Computed values

hybrid DFT (HSE06) run on tetragonal Y2MnPt4As3 [P-4m2] (remark: another spin order may be lower) finished: net moment = 4.96 μB per formula unit
r2SCAN+rVV10 run on orthorhombic ScGaS3 [Cmc21] finished: magnetic moment per formula unit = 0.00 μB
DFT (r2SCAN) run on KCrOsO6 [P312] finished: magnetic moment = 0.00 μB per formula unit
AM05 run on full-Heusler Mn2VAl finished: magnetic moment = 1.97 μB/formula unit